Calculated properties

The Na_Sr defect in SrZnF₅ [No. 15] (1 out of 4) was studied in r2SCAN, where its ΔE_sub equals 7.26 eV.